{"formula": "NiHgO2", "sg": "R-3m", "case": "start: HSE06", "xc": "spin-polarised G0W0@HSE06 (with r2SCAN+U's spin-orbit coupling added)", "band gap by G0W0 from HSE06 with spin-orbit coupling [eV]": 2.17, "splitting of the conduction edge between the spins by G0W0 from HSE06 with spin-orbit coupling [eV]": 0.00, "margin from the conduction edge up to the lowest empty d level by G0W0 from HSE06 with spin-orbit coupling [eV]": 3.04}